Calculated properties

| Crystal | Symmetry | Method | R2SCAN gap with the coupling [eV] |
|---|---|---|---|
| Ra2ScO3F | No. 107 | r2SCAN+SOC | 4.07 |
| alpha-Li2Te2O5 | - | r2SCAN+SOC | 3.57 |
| Sr3MoO6 | No. 14 | r2SCAN+SOC | 2.69 |
| Rb3PaGe2O8 | No. 164 | r2SCAN+SOC | 2.83 |
| C9H9Br3N2O3 | No. 2 | r2SCAN+SOC | 3.50 |
| CsSnSbF6 | P3 | r2SCAN+SOC | 4.57 |
| ordered BaSr1.5Ca0.5MgSi2O8 | No. 156 | r2SCAN+SOC | 5.74 |
| CaLu2S4 | No. 62 | r2SCAN+SOC | 1.85 |
| ZnPtTeO6 | No. 102 | r2SCAN+SOC | 1.01 |
| CeCd(AsO4)2 | I-4m2 | r2SCAN+SOC | 1.86 |
| CsTlF3 | No. 225 | r2SCAN+SOC | 2.55 |
| AgHgTeI | R3m | r2SCAN+SOC | 0.00 |